Calculated properties

fluorite-type cobalt disilicide / RPBE / cell volume (Z = 4): 157.4 Å³
Co$_{2}$Rh$_{4}$Pt$_{3}$ in C2/m / r2SCAN meta-GGA / volume of the unit cell (Z = 2): 248.6 Å³ / volume per atom: 13.81 Å³
Ta$_{4}$Ir in I4/m / HISS / volume of the unit cell: 169.9 Å³ / number of atoms in the cell: 10
Zr$_{3}$Ge in P4$_{2}$/n / r2SCAN meta-GGA / volume of the conventional unit cell: 675.5 Å³ / number of formula units Z: 8 / volume per atom: 21.11 Å³
BaSr$_{2}$Te$_{3}$ in C2/c / HSE12s / unit cell volume: 950.1 Å³ / number of formula units Z: 4
ordered BaSe$_{0.25}$Te$_{0.75}$ in Cmmm / WC / unit cell volume: 645.9 Å³ / number of atoms in the cell: 16
RbCuO in Cmcm / r2SCAN meta-GGA / unit cell volume: 282.0 Å³ / number of atoms in the cell: 12
C54 TiSi2 in Fddd / revPBE+D3 / unit cell volume: 316.8 Å³ / number of atoms in the cell: 24
CsInTe$_{2}$ in C2/c / revPBE / volume of the unit cell: 3114 Å³ / number of formula units Z: 16
Mo$_{2}$Si in I4/mcm / r²SCAN+SOC / unit-cell volume (12 atoms): 173.1 Å³
Cu$_{2}$VS$_{4}$ in P-42m / rVV10 / unit cell volume: 147.3 Å³ / number of formula units Z: 1
Ba$_{5}$CaAs$_{6}$ in Amm2 / PET-OMat-S (machine-learned potential) / cell volume (24 atoms): 846.6 Å³
Cd$_{5}$SSe$_{3}$Te in R3m / DFT-LDA / cell volume (hexagonal axes): 818.0 Å³ / number of formula units Z: 3
Cu$_{3}$NiO$_{4}$ in Pmma / r²SCAN+U / cell volume V (16 atoms): 159.5 Å³
TiIr$_{2}$Ga in P4/mmm / PET-OMat-S (machine-learned potential) / unit cell volume: 58.86 Å³ / number of atoms in the cell: 4 / volume per atom: 14.72 Å³
β-quartz GeO2 in P6222 / rigid-ion Morse (force field) / unit cell volume: 153.8 Å³ / number of atoms in the cell: 9